CuSb3(PO4)6 in R3
functional: r²SCAN shifted to the HSE06 gap
refractive index at long wavelengths: 1.73
electronic permittivity: 3.00
refractive index at 589 nm: 1.80
birefringence at long wavelengths: 0.011
birefringence at 589 nm: 0.012
Abbe number: 9.5

CsTbSe4 in P4/nbm
functional: r²SCAN+rVV10 shifted to the HSE06 gap
refractive index at long wavelengths: 2.57
electronic permittivity: 6.58
refractive index at 589 nm: 2.84
birefringence at long wavelengths: 0.486
birefringence at 589 nm: 0.682
onset of direct absorption at 1 per μm: 2.41 eV